Simulation summary

Compound, Symmetry, System, Functional, Remark, Result, measured
chromium aluminum carbide MAX phase, P63/mmc, dilute Rh impurity, r2SCAN, it replaces Al, heat of solution at saturation 1.62 eV; change of volume 1.0 Å³ per solute atom; solute moment 0.2 μB, -
germanium tetrachloride (GeCl4), P21/c, -, HSE06, -, theoretical band gap 5.62 eV, -
Hf5Sn2C3, R-3m, -, r2SCAN, -, bulk modulus 162 GPa, -
Ca2Zn2As3, C2/m, -, r2SCAN, -, nearest neighbours (As–As) 2.49 Å; nearest neighbours (Zn–As) 2.50 Å; nearest neighbours (Ca–As) 2.95 Å, -
Bi2ZnZrO6, R3, Cr replacing Zr (Cr_Zr), r2SCAN with HSE06 band edges, -, unpaired electrons (charge +2) 0.00; unpaired electrons (charge +1) 1; unpaired electrons (charge 0) 2; unpaired electrons (charge -1) 3; unpaired electrons (charge -4) 4, -
KScCdF6, P312, -, PBEsol, -, lowest optical phonon at the zone centre (negative if imaginary) 68.72 cm⁻¹; mean electronic relative permittivity 2.132; long-wavelength refractive index (mean over directions) 1.460; birefringence (extraordinary less ordinary index) -0.088, -
SrCu2Ga, R-3m, -, r2SCAN, -, nearest neighbours (Cu–Ga) 2.47 Å; nearest neighbours (Sr–Cu) 3.01 Å, -
Ca4DyO(BO3)3, Cm, -, r2SCAN, -, elastic constant (C44) 28.4 GPa; elastic constant (C55) 46.9 GPa; elastic constant (C66) 55.5 GPa; elastic constant (C15) 5.2 GPa; elastic constant (C25) 0.7 GPa; elastic constant (C35) 4.5 GPa, -
WHCl6, P-1, -, r2SCAN+U+rVV10, -, "electrons per atom (filled shells, W 5d) 4.1; electrons per atom (filled shells, H 1s) 0.5; band centre from the valence band top (filled shells, H 1s) -6.69 eV; electrons per atom (filled shells, Cl 3p) 5.3; band centre from the valence band top (filled shells, Cl 3p) -2.69 eV", -
La3CuSnS7, P63, "neutral Cu vacancy (V_Cu), Cu-rich conditions", r2SCAN, -, defect formation energy 1.66 eV, -
BaPdZrS3, P21/m, -, r2SCAN, -, reflectance (450 nm) 30 %; reflectance (550 nm) 32 %; reflectance (633 nm) 31 %; reflectance (650 nm) 30 %, -
CuInTeS, Cc, free holes, r2SCAN with spin–orbit coupling, "The undoped crystal's own electrons and holes change the coefficient by 10 μV/K or more up to 10¹⁸ per cm³ at 600 K and up to 10¹⁹ at 900 K, and the second set's often at heavier doping and lower temperature too. Those values, of which some even have their sign reversed, hang on the gap, and on giving electrons and holes the same relaxation time. r2SCAN usually makes a gap too narrow. HSE06 gives these bands a gap of 1.00 eV", Seebeck coefficient at 300 K (doping 1e+18 per cm³) 498 μV/K; Seebeck coefficient at 300 K (doping 1e+19 per cm³) 308 μV/K; Seebeck coefficient at 300 K (doping 1e+20 per cm³) 154 μV/K; Seebeck coefficient at 300 K (doping 1e+21 per cm³) 65 μV/K, -
tetragonal Ta2B(001)/tetragonal Ba2Nb5O9(001) junction, -, -, r2SCAN+rVV10, -, work of separation 3.27 J/m²; shortest distance across 2.11 Å; contact potential 1.84 eV, -
ZnIn2SiN4, Pmn21, -, r2SCAN, -, density 6.18 g/cm³; energy above competing phases 36 meV/atom; cohesive energy 4.26 eV/atom, -
HfNi2Si2, I4/mmm, -, BLYP, -, density of states within about 0.2 eV of the Fermi level 0.528 states/eV per atom, -
magnesium cobalt sulfide (MgCo2S4), Fd-3m, T = 300 K, r2SCAN, -, lattice thermal conductivity 21 W/(m K); isotopically pure lattice thermal conductivity 21 W/(m K); lattice thermal conductivity in 100 nm grains 9.9 W/(m K); lattice thermal diffusivity 9.8 mm²/s; isochoric heat capacity 2.13 MJ/(m³ K); heat capacity weighted anharmonic linewidth percent of frequency 0.42, -
ScNi5Ge2, Immm, -, r2SCAN, -, quadrupole coupling size (Ge) 32.0 MHz; highest NQR line (Ge) 5.32 MHz, -
Te2Se, P63mc, "F replacing Se (F_Se), under the most favorable growth conditions for the defect", r2SCAN+rVV10 with HSE06 band edges, further charges may be stable, formation energy with Fermi level at valence band top (charge +1) 0.07 eV; formation energy with Fermi level at valence band top (charge -1) 1.61 eV, -
rhombohedral Y2C(0001)/rhombohedral RhF3(0001) junction, -, -, r2SCAN+rVV10, this method failed a lab check: work of separation, work of separation 6.63 J/m², -
C4N5S3Cl3, P21/m, -, r2SCAN+rVV10, -, nearest neighbours (C–N) 1.30 Å; nearest neighbours (N–S) 1.52 Å; nearest neighbours (C–S) 1.75 Å; nearest neighbours (S–Cl) 2.00 Å, -
Li6Mg3Tl, P21/m, -, r2SCAN, -, volume 19.8 Å³ per atom, -
Rb2PtCl6, Fm-3m, Rb on Pt's site, r2SCAN+rVV10 with HSE06 band edges, -, unpaired electrons (charge +2) 1; unpaired electrons (charge +1) 0.00; unpaired electrons (charge -1) 0.00; unpaired electrons (charge -2) 1; unpaired electrons (charge -3) 0.00, -
CaMn4In8, I4/mmm, -, r2SCAN, -, resistivity times mean free path along worst axis 18.0 ×10⁻¹⁶ Ω m²; spin polarisation of current 26 %, -
orthorhombic tin tungstate, -, -, HSE06, -, theoretical band gap 2.39 eV, "band gap = 1.7 eV (α, approximate)"